Computed values

At the r²SCAN level, perovskite cupric selenite (Pnma, orthorhombic) shows a T_Curie of 36 K, a magnetic transition temperature from mean-field theory (MFT) of 45 K, a Weiss temperature θ_W of 45 K, a spin-wave bandwidth of 32 meV, a spin wave stiffness D of 84 meV Å² and an exchange stiffness constant A_ex of 0.57 pJ/m. Experiment gives CuSeO3 (Pnma) a Curie temperature of 26 K (perovskite).
At the r²SCAN level, V5CrMn4 (P4/mmm) (remark: may be wrong, to judge by measurements) shows a T_Curie of 2540 K, a magnetic transition temperature from mean-field theory (MFT) of 3630 K, a Weiss temperature θ_W of -7610 K and a spin-wave bandwidth of 959 meV.
According to r²SCAN, Cs2AlTe3O12 (R-3m, rhombohedral) has a T_Curie of 68 K, a magnetic transition temperature from mean-field theory (MFT) of 104 K, a Weiss temperature θ_W of 104 K and a spin-wave bandwidth of 463 meV.
At the r2SCAN+U level, CrTiF6 (C2/m) shows a T_Curie of 25 K, a magnetic transition temperature from mean-field theory (MFT) of 47 K, a Weiss temperature θ_W of 31 K, a spin-wave bandwidth of 31 meV, a spin wave stiffness D of 18 meV Å² and an exchange stiffness constant A_ex of 0.28 pJ/m.
According to r²SCAN, CoPa2S6 (P21/c, monoclinic) has a T_Curie of 28 K, a magnetic transition temperature from mean-field theory (MFT) of 36 K, a Weiss temperature θ_W of 36 K, a spin-wave bandwidth of 33 meV, a spin wave stiffness D of 116 meV Å² and an exchange stiffness constant A_ex of 0.26 pJ/m.
At the r2SCAN+U level, Li4MnPtO6 (C2, monoclinic) shows a T_Curie of 5.3 K, a magnetic transition temperature from mean-field theory (MFT) of 8.1 K, a Weiss temperature θ_W of 8.1 K, a spin-wave bandwidth of 2.5 meV, a spin wave stiffness D of 3.3 meV Å² and an exchange stiffness constant A_ex of 0.04 pJ/m.
According to r2SCAN+U, CaVF4 (I41md, tetragonal) has a T_Curie of 2.3 K, a magnetic transition temperature from mean-field theory (MFT) of 3.5 K, a Weiss temperature θ_W of 3.5 K, a spin-wave bandwidth of 1.2 meV, a spin wave stiffness D of 1.6 meV Å² and an exchange stiffness constant A_ex of 0.02 pJ/m.
According to r²SCAN, CaAg2InF8 (P2/m, monoclinic) has a T_Curie of 26 K, a magnetic transition temperature from mean-field theory (MFT) of 105 K, a Weiss temperature θ_W of 105 K and a spin-wave bandwidth of 215 meV.
According to r²SCAN, NiRhCuZn (F-43m, cubic) has a T_Curie of 127 K, a magnetic transition temperature from mean-field theory (MFT) of 153 K, a Weiss temperature θ_W of 153 K and a spin-wave bandwidth of 158 meV.
According to r²SCAN, V4Cr3Pt (P4/mmm, tetragonal) has a T_Curie of 1520 K, a magnetic transition temperature from mean-field theory (MFT) of 2220 K, a Weiss temperature θ_W of -4690 K and a spin-wave bandwidth of 831 meV.
At the r2SCAN+U level, CsAgNiF5 (Imma) shows a T_Curie of 120 K, a magnetic transition temperature from mean-field theory (MFT) of 202 K, a Weiss temperature θ_W of -217 K, a spin-wave bandwidth of 107 meV, a spin wave stiffness D of 405 meV Å² and an exchange stiffness constant A_ex of 1.2 pJ/m.